First-principles data

* hexagonal ZrMoN2 [P-6m2, no. 187]: DFT-PBEsol cell volume V (Z = 1) 42.86 Å³